{"compound": "VFeCoGe", "space_group": "F-43m", "method": "DFT (r2SCAN)", "V 3d projected DOS at the Fermi level (states/eV per V atom)": 0.53, "Fe 3d projected DOS at the Fermi level (states/eV per Fe atom)": 0.29, "Co 3d projected DOS at the Fermi level (states/eV per Co atom)": 0.23, "Ge 4s projected DOS at the Fermi level (states/eV per Ge atom)": 0.004, "Ge 4p projected DOS at the Fermi level (states/eV per Ge atom)": 0.075}
{"compound": "CaTa2Al4", "space_group": "I4/mmm", "method": "DFT (r2SCAN)", "Ca 3d projected DOS at the Fermi level (states/eV per Ca atom)": 0.41, "Ta 5d projected DOS at the Fermi level (states/eV per Ta atom)": 1.08, "Al 3p projected DOS at the Fermi level (states/eV per Al atom)": 0.23}
{"compound": "Sn₃AgLa₅", "space_group": "#193", "method": "DFT (r2SCAN)", "La 5d projected DOS at the Fermi level (states/eV per La atom)": 0.73, "La 4f projected DOS at the Fermi level (states/eV per La atom)": 0.058, "Ag 4d projected DOS at the Fermi level (states/eV per Ag atom)": 0.015, "Sn 5s projected DOS at the Fermi level (states/eV per Sn atom)": 0.008, "Sn 5p projected DOS at the Fermi level (states/eV per Sn atom)": 0.12}
{"compound": "Al₅RuHf", "space_group": "#123", "method": "DFT (r2SCAN)", "Hf 5d projected DOS at the Fermi level (states/eV per Hf atom)": 0.61, "Ru 4d projected DOS at the Fermi level (states/eV per Ru atom)": 0.58, "Al 3p projected DOS at the Fermi level (states/eV per Al atom)": 0.20}
{"compound": "ZnAuHf", "space_group": "#194", "method": "DFT (r2SCAN)", "Hf 5d projected DOS at the Fermi level (states/eV per Hf atom)": 0.93, "Au 5d projected DOS at the Fermi level (states/eV per Au atom)": 0.089, "Zn 3d projected DOS at the Fermi level (states/eV per Zn atom)": 0.011}
{"compound": "HfVPd6", "space_group": "P4/mmm", "method": "DFT (r2SCAN)", "Hf 5d projected DOS at the Fermi level (states/eV per Hf atom)": 0.22, "V 3d projected DOS at the Fermi level (states/eV per V atom)": 0.98, "Pd 4d projected DOS at the Fermi level (states/eV per Pd atom)": 0.091}
{"compound": "Hf₂GeN", "space_group": "#194", "method": "DFT (r2SCAN)", "Hf 5d projected DOS at the Fermi level (states/eV per Hf atom)": 0.46, "Ge 4s projected DOS at the Fermi level (states/eV per Ge atom)": 0.023, "Ge 4p projected DOS at the Fermi level (states/eV per Ge atom)": 0.27, "N 2p projected DOS at the Fermi level (states/eV per N atom)": 0.069}
{"compound": "Bi₂IrMg₆", "space_group": "#71", "method": "r2SCAN+rVV10", "Ir 5d projected DOS at the Fermi level (states/eV per Ir atom)": 0.15, "Bi 6s projected DOS at the Fermi level (states/eV per Bi atom)": 0.022, "Bi 6p projected DOS at the Fermi level (states/eV per Bi atom)": 0.36}
{"compound": "RhHf", "space_group": "#71", "method": "DFT (r2SCAN)", "Hf 5d projected DOS at the Fermi level (states/eV per Hf atom)": 0.48, "Rh 4d projected DOS at the Fermi level (states/eV per Rh atom)": 0.19}
{"compound": "Au5Zn3", "space_group": "Cmmm", "method": "DFT (r2SCAN)", "Au 5d projected DOS at the Fermi level (states/eV per Au atom)": 0.067, "Zn 3d projected DOS at the Fermi level (states/eV per Zn atom)": 0.004}
{"compound": "CoLa₃", "space_group": "#62", "method": "DFT (r2SCAN)", "La 5d projected DOS at the Fermi level (states/eV per La atom)": 0.82, "La 4f projected DOS at the Fermi level (states/eV per La atom)": 0.085, "Co 3d projected DOS at the Fermi level (states/eV per Co atom)": 0.49}
{"compound": "Ga₃Co₄Ti₂", "space_group": "#164", "method": "DFT (r2SCAN)", "Ti 3d projected DOS at the Fermi level (states/eV per Ti atom)": 0.60, "Co 3d projected DOS at the Fermi level (states/eV per Co atom)": 0.32, "Ga 4s projected DOS at the Fermi level (states/eV per Ga atom)": 0.018, "Ga 4p projected DOS at the Fermi level (states/eV per Ga atom)": 0.13}
{"compound": "InPd₃Zr₈", "space_group": "#123", "method": "DFT (r2SCAN)", "Zr 4d projected DOS at the Fermi level (states/eV per Zr atom)": 0.79, "Pd 4d projected DOS at the Fermi level (states/eV per Pd atom)": 0.26, "In 5s projected DOS at the Fermi level (states/eV per In atom)": 0.022, "In 5p projected DOS at the Fermi level (states/eV per In atom)": 0.42}
{"compound": "Sn₂MnHf₆", "space_group": "#189", "method": "DFT (r2SCAN)", "Hf 5d projected DOS at the Fermi level (states/eV per Hf atom)": 0.74, "Mn 3d projected DOS at the Fermi level (states/eV per Mn atom)": 0.47, "Sn 5s projected DOS at the Fermi level (states/eV per Sn atom)": 0.006, "Sn 5p projected DOS at the Fermi level (states/eV per Sn atom)": 0.19}
{"compound": "BePd₃", "space_group": "#63", "method": "DFT (r2SCAN)", "Pd 4d projected DOS at the Fermi level (states/eV per Pd atom)": 0.27}
{"compound": "Y6GeC2S3", "space_group": "C2/m", "method": "DFT (r2SCAN)", "Y 4d projected DOS at the Fermi level (states/eV per Y atom)": 0.14, "Ge 4s projected DOS at the Fermi level (states/eV per Ge atom)": 0.001, "Ge 4p projected DOS at the Fermi level (states/eV per Ge atom)": 0.29, "C 2p projected DOS at the Fermi level (states/eV per C atom)": 0.018, "S 3p projected DOS at the Fermi level (states/eV per S atom)": 0.014}
{"compound": "Y₄SbSe₃", "space_group": "#65", "method": "r2SCAN+rVV10", "Y 4d projected DOS at the Fermi level (states/eV per Y atom)": 0.70, "Sb 5s projected DOS at the Fermi level (states/eV per Sb atom)": 0.003, "Sb 5p projected DOS at the Fermi level (states/eV per Sb atom)": 0.13, "Se 4p projected DOS at the Fermi level (states/eV per Se atom)": 0.061}
{"compound": "Ir₂DyB₂", "space_group": "#70", "method": "DFT (r2SCAN)", "Dy 5d projected DOS at the Fermi level (states/eV per Dy atom)": 0.82, "Ir 5d projected DOS at the Fermi level (states/eV per Ir atom)": 0.28, "B 2p projected DOS at the Fermi level (states/eV per B atom)": 0.20}
{"compound": "Cr2Mn3C2", "space_group": "C2/c", "method": "DFT (r2SCAN)", "Cr 3d projected DOS at the Fermi level (states/eV per Cr atom)": 0.41, "Mn 3d projected DOS at the Fermi level (states/eV per Mn atom)": 0.36, "C 2p projected DOS at the Fermi level (states/eV per C atom)": 0.099}
{"compound": "In₃Ti₄Zr", "space_group": "#123", "method": "DFT (r2SCAN)", "Zr 4d projected DOS at the Fermi level (states/eV per Zr atom)": 1.14, "Ti 3d projected DOS at the Fermi level (states/eV per Ti atom)": 0.89, "In 5s projected DOS at the Fermi level (states/eV per In atom)": 0.019, "In 5p projected DOS at the Fermi level (states/eV per In atom)": 0.18}
{"compound": "MoWNb", "space_group": "#42", "method": "DFT (r2SCAN)", "Nb 4d projected DOS at the Fermi level (states/eV per Nb atom)": 0.41, "W 5d projected DOS at the Fermi level (states/eV per W atom)": 0.35, "Mo 4d projected DOS at the Fermi level (states/eV per Mo atom)": 0.40}
{"compound": "Mg₃KCs₄F₁₂", "space_group": "#229", "method": "DFT (r2SCAN)", "F 2p projected DOS at the Fermi level (states/eV per F atom)": 1.41}
{"compound": "GaInAg", "space_group": "#216", "method": "DFT (r2SCAN)", "Ag 4d projected DOS at the Fermi level (states/eV per Ag atom)": 0.054, "In 5s projected DOS at the Fermi level (states/eV per In atom)": 0.083, "In 5p projected DOS at the Fermi level (states/eV per In atom)": 0.33, "Ga 4s projected DOS at the Fermi level (states/eV per Ga atom)": 0.076, "Ga 4p projected DOS at the Fermi level (states/eV per Ga atom)": 0.38}
{"compound": "Sn₃Sc₇", "space_group": "#71", "method": "DFT (r2SCAN)", "Sc 3d projected DOS at the Fermi level (states/eV per Sc atom)": 0.82, "Sn 5s projected DOS at the Fermi level (states/eV per Sn atom)": 0.005, "Sn 5p projected DOS at the Fermi level (states/eV per Sn atom)": 0.11}
{"compound": "CaY2ScSe4", "space_group": "P2/m", "method": "DFT (r2SCAN)", "Ca 3d projected DOS at the Fermi level (states/eV per Ca atom)": 0.26, "Y 4d projected DOS at the Fermi level (states/eV per Y atom)": 0.87, "Sc 3d projected DOS at the Fermi level (states/eV per Sc atom)": 1.35, "Se 4p projected DOS at the Fermi level (states/eV per Se atom)": 0.066}
{"compound": "SnLa₆Sb₂Te₃", "space_group": "#12", "method": "r2SCAN+rVV10", "Te 5s projected DOS at the Fermi level (states/eV per Te atom)": 0.002, "Te 5p projected DOS at the Fermi level (states/eV per Te atom)": 0.058}
{"compound": "In₂Au₃Ag₂", "space_group": "#12", "method": "DFT (r2SCAN)", "Ag 4d projected DOS at the Fermi level (states/eV per Ag atom)": 0.051, "Au 5d projected DOS at the Fermi level (states/eV per Au atom)": 0.071, "In 5s projected DOS at the Fermi level (states/eV per In atom)": 0.13, "In 5p projected DOS at the Fermi level (states/eV per In atom)": 0.37}
{"compound": "ReBi₂O₆", "space_group": "#41", "method": "DFT (r2SCAN)", "Bi 6s projected DOS at the Fermi level (states/eV per Bi atom)": 0.004, "Bi 6p projected DOS at the Fermi level (states/eV per Bi atom)": 0.046, "Re 5d projected DOS at the Fermi level (states/eV per Re atom)": 1.40, "O 2p projected DOS at the Fermi level (states/eV per O atom)": 0.17}
{"compound": "PdScSb", "space_group": "#186", "method": "DFT (r2SCAN)", "Sc 3d projected DOS at the Fermi level (states/eV per Sc atom)": 0.23, "Pd 4d projected DOS at the Fermi level (states/eV per Pd atom)": 0.047, "Sb 5s projected DOS at the Fermi level (states/eV per Sb atom)": 0.003, "Sb 5p projected DOS at the Fermi level (states/eV per Sb atom)": 0.044}
{"compound": "CaHgSn", "space_group": "P63mc", "method": "DFT (r2SCAN)", "Ca 3d projected DOS at the Fermi level (states/eV per Ca atom)": 0.10, "Hg 5d projected DOS at the Fermi level (states/eV per Hg atom)": 0.010, "Sn 5s projected DOS at the Fermi level (states/eV per Sn atom)": 0.016, "Sn 5p projected DOS at the Fermi level (states/eV per Sn atom)": 0.099}
{"compound": "RhCoY₂", "space_group": "#123", "method": "DFT (r2SCAN)", "Y 4d projected DOS at the Fermi level (states/eV per Y atom)": 0.29, "Co 3d projected DOS at the Fermi level (states/eV per Co atom)": 0.19, "Rh 4d projected DOS at the Fermi level (states/eV per Rh atom)": 0.32}
{"compound": "Pt₅Fe₄W", "space_group": "#123", "method": "DFT (r2SCAN)", "W 5d projected DOS at the Fermi level (states/eV per W atom)": 0.75, "Fe 3d projected DOS at the Fermi level (states/eV per Fe atom)": 0.72, "Pt 5d projected DOS at the Fermi level (states/eV per Pt atom)": 0.23}